formula & space group & case & method & electron work function [eV] \\
\hline
Sc6Ru5Co & Immm & (001) surface, 6.7 Å film & DFT-PBEsol & 4.34 \\
nickel bismuth telluride Ni$_{3}$Bi$_{2}$Te$_{2}$ & - & (001) film, about 12 Å thick (on the ordered crystal's own axes), with Sb for the outermost Bi & DFT-PBEsol & 4.59 \\
La2RhGe3 & P6/mmm & (20-21) surface & DFT (r2SCAN) & 3.52 \\
niobium palladium silicide NbPdSi & Pnma, No. 62 & (0 1 0)-oriented surface, 5.6 Å film & DFT-PBEsol & 4.55 \\
intermetallic Ti$_{2}$NbTl & Cmcm, No. 63 & (1 0 0)-oriented surface & DFT (r2SCAN) & 3.40 \\
intermetallic BaAg & Pnma, No. 62 & (1 0 1)-oriented surface, Ba termination above Ba and Ag & DFT (r2SCAN) & 2.19 \\
antiperovskite La$_{3}$InO & Pm-3m, No. 221 & (1 0 0)-oriented surface, LaIn termination above La$_{2}$O & r²SCAN+rVV10 & 2.74 \\
intermetallic Sc$_{3}$IrGa$_{5}$ & P-62m, No. 189 & (10-10)-oriented surface, 11.4 Å film & DFT-PBEsol & 3.67 \\
tantalum molybdenum sulfide Ta$_{4}$MoS$_{10}$ & Cmcm, No. 63 & (0 0 1)-oriented surface & r²SCAN+rVV10 & 6.04 \\
intermetallic ThPd$_{3}$ & Pm-3m, No. 221 & (1 1 0)-oriented surface & DFT (r2SCAN) & 3.90 \\
L12 YPt$_{3}$ & Pm-3m, No. 221 & (2 1 1)-oriented surface & DFT (r2SCAN) & 4.16 \\
intermetallic ScRhPtIn & - & (100) film, about 11 Å thick & hybrid DFT (HSE06) & 3.93 \\
Na$_{2}$Li$_{6}$Ti$_{12}$B$_{32}$I & R-3m, No. 166 & (0001)-oriented surface & DFT (r2SCAN) & 3.27 \\
titanium molybdenum carbide TiMoC & R3m, No. 160 & (11-20)-oriented surface, 4.5 Å film & DFT (LDA) & 3.88 \\
HfNb2Mo & P4/mmm & (110) surface, 9.1 Å film & hybrid DFT (HSE06) & 4.44 \\
zirconium tin sulfide Zr$_{5}$Sn$_{3}$S & P6$_{3}$/mcm, No. 193 & (0001)-oriented surface, Zr$_{2}$S termination above Zr$_{3}$Sn$_{3}$ & DFT (r2SCAN) & 2.92 \\
lanthanum titanium tantalum carbide LaTi$_{7}$Ta$_{8}$C$_{16}$ & P-1, No. 2 & (3 0 1)-oriented surface & DFT (r2SCAN) & 3.35 \\
intermetallic Ca$_{2}$Ag$_{6}$Zn & P-3m1, No. 164 & (0001)-oriented surface, 12.1 Å film & r²SCAN+D3(BJ)-ATM & 4.04 \\
RhTe & P63/mmc & (10-10) surface, ending in Te over 2 Rh & DFT (r2SCAN) & 4.75 \\
intermetallic SrYZn$_{2}$Ga$_{2}$ & P-3m1, No. 164 & (11-20)-oriented surface, 8.9 Å film & hybrid DFT (HSE06) & 3.57 \\
intermetallic Zr$_{2}$TiCu & P4/mmm, No. 123 & (1 1 0)-oriented surface, 4.3 Å film & DFT-PBEsol & 3.91 \\
niobium silicide Nb$_{6}$Si$_{5}$ & Ibam, No. 72 & (0 3 1)-oriented surface & DFT (r2SCAN) & 4.02 \\
titanium niobium silicide Ti$_{2}$NbSi$_{6}$ & C222, No. 21 & (0 0 1)-oriented surface, 13.1 Å film & DFT-PBEsol & 3.87 \\
Er$_{4}$GeTe$_{3}$ & Cmmm, No. 65 & (2 0 1)-oriented surface & DFT (r2SCAN) & 3.14 \\
MgZrSn & - & (001) film, about 8 Å thick (on the ordered crystal's own axes) & HISS & 4.36 \\
tungsten iron boride WFeB & Pnma, No. 62 & (0 1 3)-oriented surface & DFT (r2SCAN) & 4.71 \\
intermetallic Mg$_{2}$Ir$_{3}$Zn$_{6}$ & C2/m, No. 12 & (0 0 1)-oriented surface, 9.5 Å film & DFT-PBEsol & 4.03 \\
iron aluminum germanide Fe$_{6}$AlGe & P4/mmm, No. 123 & (1 1 2)-oriented surface & DFT (r2SCAN) & 4.69 \\
intermetallic Sc$_{5}$Co$_{2}$ & C2/c, No. 15 & (1 1 0)-oriented surface, 10.8 Å film & DFT-PBEsol & 3.21 \\
InGa2Al2Sb5 & Cm & (010) surface, 6.6 Å film & DFT-PBEsol & 4.78 \\
intermetallic Hf$_{2}$Cd & I4/mmm, No. 139 & (1 0 3)-oriented surface & DFT (r2SCAN) & 4.34 \\
L12 Mn$_{3}$Ir & Pm-3m, No. 221 & (1 1 0)-oriented surface, 2 Mn termination above MnIr & DFT (r2SCAN) & 3.78 \\